DFT results

| crystal | symmetry | case | method | remark | result |
|---|---|---|---|---|---|
| W | Pm-3n | -1.2% biaxial strain parallel to (110) | DFT (r2SCAN) | - | near-Fermi-level density of states (DOS, window half-width ≈ 0.2 eV) 0.286 states/eV per atom; energy relative to the unstrained structure 7.848 meV per atom; half-trace of the in-plane stress tensor (compression negative) -6.568 GPa |
| infinite-layer SrCuO2 | - | -1.5% strain applied along the [001] axis | optB88-vdW | - | near-Fermi-level density of states (DOS, window half-width ≈ 0.2 eV) 0.176 states/eV per atom; ⟨vF⟩ 6.851 10⁵ m/s |
| Rh4CuAl3 | R-3m | -0.5% uniaxial strain along [1-100] | optB88-vdW | - | near-Fermi-level density of states (DOS, window half-width ≈ 0.2 eV) 0.358 states/eV per atom |
| LaPtGa3 | I4mm | - | AM05 | - | near-Fermi-level density of states (DOS, window half-width ≈ 0.2 eV) 0.450 states/eV per atom |
| ZrCo2Ni4 | I4/mmm | (101) facet, 3.7-Å-thick slab | DFT (PBEsol) | - | near-Fermi-level density of states (DOS, window half-width ≈ 0.2 eV) 1.233 states/eV per atom; spin polarisation near the Fermi level -64.45 %; maximum atom-resolved spin moment 1.698 Bohr magnetons |
| AlZr4InC2 | P-6m2 | using the MgZr4InC2 cell parameters | r²SCAN+rVV10 | - | near-Fermi-level density of states (DOS, window half-width ≈ 0.2 eV) 0.285 states/eV per atom |
| Ta2MoPt | P4/mmm | - | GAM | - | near-Fermi-level density of states (DOS, window half-width ≈ 0.2 eV) 0.838 states/eV per atom; ⟨vF⟩ 3.844 10⁵ m/s |
| Mg2YSi2 | P4/mmm | - | WC | - | near-Fermi-level density of states (DOS, window half-width ≈ 0.2 eV) 0.359 states/eV per atom |
| YZrSnC | P63mc | - | rVV10 | - | near-Fermi-level density of states (DOS, window half-width ≈ 0.2 eV) 0.280 states/eV per atom |
| MoCo3 | Pmmn | - | DFT (r2SCAN) | - | near-Fermi-level density of states (DOS, window half-width ≈ 0.2 eV) 0.643 states/eV per atom; spin polarisation near the Fermi level -9.68 %; maximum atom-resolved spin moment 1.328 Bohr magnetons |
| VMo7 | P4/mmm | - | BLYP | - | near-Fermi-level density of states (DOS, window half-width ≈ 0.2 eV) 0.634 states/eV per atom |
| ScZrN | P-6m2 | +1.5% biaxial strain parallel to (11-20) | rev-vdW-DF2 | - | near-Fermi-level density of states (DOS, window half-width ≈ 0.2 eV) 0.383 states/eV per atom; energy relative to the unstrained structure 5.796 meV per atom; half-trace of the in-plane stress tensor (compression negative) 3.749 GPa |
| Cr2RhN | R3m | (11-20) facet, 5.4-Å-thick slab | DFT (r2SCAN) | doubtful | near-Fermi-level density of states (DOS, window half-width ≈ 0.2 eV) 0.820 states/eV per atom |
| AuCu2Zn | Pmm2 | (110) facet, 4.3-Å-thick slab | DFT (r2SCAN) | doubtful | near-Fermi-level density of states (DOS, window half-width ≈ 0.2 eV) 0.323 states/eV per atom |
| La2Pd3Au4 | Fmmm | -1% biaxial strain in the (100) plane | DFT (r2SCAN) | - | near-Fermi-level density of states (DOS, window half-width ≈ 0.2 eV) 0.388 states/eV per atom; energy relative to the unstrained structure 2.955 meV per atom; half-trace of the in-plane stress tensor (compression negative) -2.315 GPa |
| Ni2Ag2In5Bi | P3m1 | -1.5% biaxial strain parallel to (0001) | AM05 | - | near-Fermi-level density of states (DOS, window half-width ≈ 0.2 eV) 0.471 states/eV per atom |
| Hf3AlN | Cmcm | - | HISS | - | near-Fermi-level density of states (DOS, window half-width ≈ 0.2 eV) 0.356 states/eV per atom |
| Mg3Sc4Ru | P4/mmm | - | BEEF-vdW | - | near-Fermi-level density of states (DOS, window half-width ≈ 0.2 eV) 0.838 states/eV per atom |
| Cd2LuPt | Cmcm | using the Cd2LaPt cell parameters | optB88-vdW | - | near-Fermi-level density of states (DOS, window half-width ≈ 0.2 eV) 0.486 states/eV per atom |
| NdZnAl | P-62m | - | DFT (PBEsol) | - | near-Fermi-level density of states (DOS, window half-width ≈ 0.2 eV) 1.805 states/eV per atom; spin polarisation near the Fermi level 69.62 %; maximum atom-resolved spin moment 3.150 Bohr magnetons |
| AuBiOTe | Cmme | P = 3 GPa | DFT (PBEsol) | - | near-Fermi-level density of states (DOS, window half-width ≈ 0.2 eV) 0.024 states/eV per atom |
| Ir3Fe3Cu2 | Cmmm | -3.6% equibiaxial strain in (001), other strain components zero | DFT (r2SCAN) | - | near-Fermi-level density of states (DOS, window half-width ≈ 0.2 eV) 0.670 states/eV per atom; spin polarisation near the Fermi level -6.13 %; maximum atom-resolved spin moment 2.843 Bohr magnetons |
| MoP2 | P6/mmm | - | MS-PBEl | - | near-Fermi-level density of states (DOS, window half-width ≈ 0.2 eV) 0.604 states/eV per atom |
| Ti2V3C4 | C2/m | - | SOGGA | - | near-Fermi-level density of states (DOS, window half-width ≈ 0.2 eV) 0.411 states/eV per atom |